## Cd0.636Ge0.364Se in P63mc, random alloy
HSE06 results
remark: The cell didn't keep the structure that is given, since its atoms moved up to 2.4 Å from their sites, so its values are those of a distorted form
computed band gap E_g: 1.5 eV

## Lu4Hf3O12 in #2, temperature: 300, mass of: Lu, mass: 45.0
Boltzmann equation in the hybrid HSE06, with Lu's mass set to 45 results
average lattice thermal conductivity at 300 K from the Boltzmann transport equation (HSE06, mass of one element changed): 2.57 W/(m K)
phonon thermal conductivity κ_ph in the best heat-conducting direction at 300 K from HSE06 Boltzmann transport, with the mass of one atomic species altered: 3.06 W/(m K)
HSE06 Boltzmann-transport lattice thermal conductivity κ_l along the poorest-conducting direction at 300 K after mass substitution on one element: 2.16 W/(m K)
phonon thermal conductivity anisotropy (highest/lowest direction) at 300 K from the Boltzmann equation in HSE06, with mass substitution on one element: 1.42
HSE06-BTE mean phonon thermal conductivity κ_ph at 300 K with no isotope disorder and the mass of one element substituted: 2.58 W/(m K)
mean relative phonon linewidth at 300 K (BTE, HSE06, one element's mass changed): 2.83 %

## LiTa3O8 in P21/c
r2SCAN results
electron effective mass m_e* at 15° from a: 2.0 m_e
electron effective mass in a direction tilted 15 degrees from the perpendicular to the ab plane: 2.5 m_e
electron effective mass along b: 5.3 m_e

## LiCaNpN3 in #11
HSE06 results
computed minimum direct energy gap: 2.47 eV

## RhVO4 in #63, calculated at 300 K
r2SCAN results
ω at 50% κ_ph accumulation (100 nm grains): 110 cm-1
ω at 90% κ_ph accumulation (100 nm grains): 273 cm-1

## LiBr·H2O in Cmcm
r2SCAN results
Li-projected mean phonon frequency: 264 cm-1
O-projected mean phonon frequency: 389 cm-1
H-projected mean phonon frequency: 1651 cm-1
Br-projected mean phonon frequency: 85 cm-1

## Pb2MgI6 in #162
HSE06+D3 results
computed band gap E_g: 3.2 eV

## NiAs-type MnO
r2SCAN+U results
maximum local magnetic moment: 4.23 μ_B
J_s: 0.00 T
magnetic energy difference ΔE = E_other − E_FM (lowest-energy other order): -130 meV per magnetic atom
expt.: MnO (Fm-3m): ordered moment 4.79 μB (for Mn)

## MgPtCuSn in F-43m
HSE06 results
lowest zone-center optical phonon frequency (negative if imaginary): 74.38 cm-1

## La3Ni in Pnma
r2SCAN results
mean onsite force constant of the lanthanum atoms: 44 N/m
mean onsite force constant of the nickel atoms: 30 N/m

## Sr6YRh(BO3)6 in #148, calculated at 300 K
r2SCAN results
median mean free path (MFP) of heat-conducting phonons: 23 nm
median phonon group velocity (heat-carrying modes): 3.0 km/s
median lifetime of heat-carrying phonons: 6.1 ps

## CaHI in #129, p-type conduction
HSE06+SOC results
max. power factor/τ (T = 300 K): 5.0 ×10¹⁰ W/(m K² s)
max. power factor/τ (T = 600 K): 15 ×10¹⁰ W/(m K² s)
max. power factor/τ (T = 900 K): 32 ×10¹⁰ W/(m K² s)